| compound | space group | system | theory | remark | result |
|---|---|---|---|---|---|
| AgGeIrO6 | C2/c | - | r2SCAN | - | shear elastic modulus 43.7 GPa; E 116 GPa; Poisson's ratio σ 0.33; mass per unit volume 7.52 g/cm^3; bulk modulus 95.1 GPa; universal anisotropic index 1.8 |
| As2P3SeY6 | C2/m | - | r2SCAN | - | n(Y 4d) per atom summed over filled states 2.0; n(As 4s) per atom summed over filled states 1.5; occupied As 4s band center relative to the Fermi level -10.87 eV; n(As 4p) per atom summed over filled states 4.0; occupied As 4p band center relative to the Fermi level -2.73 eV; n(P 3p) per atom summed over filled states 4.0 |
| PdMn7 | Fm-3m | - | MACE-MPA-0 (machine-learned potential) | - | lowest Γ-point phonon frequency excluding acoustic modes (imaginary reported as negative) 61.92 1/cm |
| intermetallic Ru2Pt | P-3m1 | - | r2SCAN | - | formation energy from the elements 0.1 eV atom⁻¹ |
| (100)-oriented GeO8Zr3 surface | I-42m | - | r2SCAN | - | γ_surf 1.6 J/m2 |
| MgNiPtO4 (magnesium nickel platinum oxide) | Imma | - | r²SCAN+U | - | critical temperature for antiferromagnetic order 14 K; molecular-field ordering temperature 27 K; TCW -0.49 K; spin wave (SW) bandwidth WSW 16 meV; maximum spin-wave velocity 2.3 km s⁻¹; min. magnon speed 0.82 km s⁻¹ |
| Wadsley–Roth Nb9O25V | - | Nb vacancy defect, site 8g at 0.12 0.68 0.99 | r²SCAN with HSE06 band edges | By its imaginary polar vibration the perfect crystal would distort at 0 K, and these numbers are for the undistorted form | ZPL for capture of a valence-band hole (initial charge state +1) 1.76 eV; Franck–Condon shift for hole capture at charge +1 1.06 eV; PL peak position for radiative hole capture by the +1 charge state 0.69 eV; emission linewidth at room temperature for hole capture by the +1 charge state 0.67 eV |
| TaMo2B4 | Immm | - | r2SCAN | - | ε2^inter(0.5 eV) 73; ε2^inter(0.75 eV) 70; ε2^inter(1 eV) 51; ε2^inter(1.25 eV) 46; ε2^inter(1.5 eV) 39; ε2^inter(2 eV) 21 |
| In2Al2N3As | Pmm2 | on the lattice of Ga2Al2N3As | HSE06 | - | lowest Γ-point phonon frequency excluding acoustic modes (imaginary reported as negative) 46.33 1/cm |
| Cs2HgClBr3 | Immm | +1% biaxial strain in the (100) plane, other dimensions held | r²SCAN+rVV10+SOC | - | total energy per atom referenced to zero strain 1.048 meV per atom; direction-averaged in-plane stress σip (positive for tension) 0.435 GPa |
| AgCrSnS3 (silver chromium tin sulfide) | Cmcm | - | r2SCAN | - | me*[100] 0.64 m_e; conduction-band effective mass along b 1.3 m_e; me* along c 3.2 m_e |
| CaMnCoP2 (calcium manganese cobalt phosphide) | I-4m2 | - | r2SCAN | metallic, and in good metals electrons carry most of the heat | bulk-to-shear modulus ratio 1.58; longitudinal sound velocity vL 5.06 km s⁻¹; vt 2.97 km s⁻¹; average acoustic velocity 3.29 km s⁻¹; Debye temperature TD 388 K; minimum lattice thermal conductivity κ_min 0.96 W m⁻¹ K⁻¹ |